Calculated properties

Zr2FeCo (space group Fm-3m) / r2SCAN meta-GGA / ⟨γ⟩_Wulff 2.13 J/m² / equilibrium crystal shape (ECS) flatness 1 / elongation of the equilibrium crystal shape 1 / degree of sphericity of the equilibrium crystal habit 0.96 / ΔE_f (5 nm particle) 0.086 eV/atom